crystal & space group & functional & unit cell volume (hexagonal axes) [Å³] & number of formula units Z \\
\hline
MoNi$_{4}$ & R-3m & BEEF-vdW & 183.6 & 3 \\